V3Zr (Fm-3m) | DFT (r2SCAN) (remark: doubtful: it includes the strain energy of another functional's geometry) | mixing energy relative to V and Zr in the Im-3m structure 181.9 meV/atom